Simulation summary

- NiPd2Sb6 (P-31m, No. 162): r²SCAN D(E_F) 0.37 per eV per atom